C13H13ClO5 (C2)
functional: r²SCAN+rVV10
effective mass of electrons: 34.00 m0